Simulation summary

## monoclinic Rb4K2Fe2O5 (space group Cm)
HLE16 results
highest spin moment of any atom: 3.432 μB

## tetragonal Ti2Ru2Au2Al (space group I4/mmm)
DFT-r2SCAN results
density: 11.26 g cm⁻³
energy above the convex hull of competing phases: 13 meV per atom
cohesive energy per atom: 5.30 eV/atom
DOS at the Fermi level: 0.32 per eV per atom

## triclinic Ta2Nb4W (space group P-1)
DFT-r2SCAN results
D(E_F): 1.14 per eV per atom

## triclinic V4O7F5 (space group P1)
r2SCAN+U results
electron effective mass m_n* (density of states): 8.6 m_0
300 K effective density of conduction-band states N_C: 6.3e+20 cm^-3
gap to the next-higher conduction band in the same spin channel: 0.02 eV
effective hole mass: 16 m_0
DOS effective mass m*_DOS (holes): 16 m_0
N_v at 300 K: 1.6e+21 cm^-3